Calculated properties

MgIr2Sn in #123 / r2SCAN / real part ε1 of the complex permittivity for 633 nm light: 1.1 / imaginary dielectric function ε2(633 nm): 17
NaYB12 in #225 / r2SCAN / real part ε1 of the complex permittivity for 633 nm light: 12 / imaginary dielectric function ε2(633 nm): 0.40
BaRhZn2 in #160 / r2SCAN / real part ε1 of the complex permittivity for 633 nm light: -5.7 / imaginary dielectric function ε2(633 nm): 15
Y2Ni3Al in #194 / r2SCAN / real part ε1 of the complex permittivity for 633 nm light: -6.3 / imaginary dielectric function ε2(633 nm): 27
Pt12ZnSb3 in #123 / r2SCAN / real part ε1 of the complex permittivity for 633 nm light: 22 / imaginary dielectric function ε2(633 nm): 31
Hf2IrAu3 in #99 / r2SCAN / real part ε1 of the complex permittivity for 633 nm light: 15 / imaginary dielectric function ε2(633 nm): 14
Sr2Rh2Ge in #15 / r2SCAN / real part ε1 of the complex permittivity for 633 nm light: 0.53 / imaginary dielectric function ε2(633 nm): 18
Sc2ZrCu3Al3 in #38 / r2SCAN / real part ε1 of the complex permittivity for 633 nm light: -0.05 / imaginary dielectric function ε2(633 nm): 22